DFT results

Calculations on RhPt (R-3m) with DFT (PBEsol) yield a unit cell volume (hexagonal axes) of 85.57 Å³ and a number of formula units Z of 3.
Calculations on In4NSb2As (Cm) with HSE06 hybrid DFT yield a unit cell volume (16 atoms) of 439.3 Å³.
With DFT-LDA, we obtain for zirconium monosulfide (P4/nmm) a unit cell volume (Z = 2) of 67.44 Å³.
Calculations on TaI3Br (P-1) with r²SCAN+rVV10 yield a cell volume V (Z = 2) of 349.1 Å³.
With MACE-MPA-0 (machine-learned potential), we obtain for BaScRhO6 (P312) a cell volume V of 146.5 Å³ and a number of formula units Z of 1.
Calculations on MnNbAs (Pnma) with DFT-LDA yield a cell volume of 163.8 Å³, a number of formula units Z of 4 and a volume per atom of 13.65 Å³.
With r2SCAN meta-GGA, we obtain for Hg2Cd3Te5 (I-4m2) a unit cell volume of 707.0 Å³ and a number of formula units Z of 2.
With r²SCAN+D3(BJ), we obtain for TeSbI (P21/m) a volume of the unit cell (6 atoms) of 223.6 Å³.